Computed values

## Ag2RbPSe4 in I-42m
r2SCAN+rVV10 results
P-site Vzz: 0.56 ×10²¹ V/m²
electric field gradient asymmetry η at the phosphorus nucleus: 0.00
Se-site Vzz: 45.0 ×10²¹ V/m²
electric field gradient asymmetry η at the selenium nucleus: 0.53

## YNaRbF5 in C2/c
DFT (r2SCAN) results
Rb-site Vzz: 5.79 ×10²¹ V/m²
electric field gradient asymmetry η at the rubidium nucleus: 0.28
magnitude of the Rb quadrupole coupling constant: 18.7 MHz
highest nuclear quadrupole resonance frequency of rubidium: 9.46 MHz
Na-site Vzz: 0.74 ×10²¹ V/m²
electric field gradient asymmetry η at the sodium nucleus: 0.57

## Al2Ag4MgY in R-3m
DFT (r2SCAN) results
Al-site Vzz: 1.32 ×10²¹ V/m²
electric field gradient asymmetry η at the aluminum nucleus: 0.00
magnitude of the Al quadrupole coupling constant: 4.67 MHz
highest nuclear quadrupole resonance frequency of aluminum: 1.40 MHz

## Ir2Ca2Si2B in C2/m
DFT (r2SCAN) results
Ca-site Vzz: -0.77 ×10²¹ V/m²
electric field gradient asymmetry η at the calcium nucleus: 0.57
magnitude of the Ca quadrupole coupling constant: 0.762 MHz
highest nuclear quadrupole resonance frequency of calcium: 0.158 MHz
Si-site Vzz: 3.31 ×10²¹ V/m²
electric field gradient asymmetry η at the silicon nucleus: 0.73